First-principles data

1. CeNdOsI (R3m, No. 160): r2SCAN+rVV10 nearest neighbours (Ce–Os) 2.67 Å, nearest neighbours (Nd–Os) 2.91 Å, nearest neighbours (Nd–I) 3.45 Å